DFT results

Compound; Symmetry; Functional; Enthalpy of formation [eV per atom]
orthorhombic NaYFe2O6; Pmn21; r2SCAN+U; -2.10
orthorhombic Pt4CuAl3; Cmmm; PBE; -0.86
cubic TiWMoNi; F-43m; MACE-MPA-0 (machine-learned potential); -0.07
orthorhombic KPt4Ge2; Cmmm; r2SCAN; -0.37
rhombohedral Na3Au3Bi2; R-3m; r2SCAN+rVV10; -0.31
tetragonal U2SbN2; I4/mmm; r2SCAN+rVV10; -1.50
orthorhombic Be(BF4)F; Cmc21; r2SCAN; -3.20
Pd3Bi2Te2; P-3m1; r2SCAN; -0.32